The point defect P_Se in marcasite-type FeSe2 (Pnnm) was studied in r²SCAN with HSE06 band edges (remark: further charges may be stable), where its emission width at 300 K (electron capture at charge 0) equals 0.31 eV.

trigonal Pb2SnS2Se (P3m1) was studied in optPBE-vdW, where its formation energy equals -0.62 eV per atom.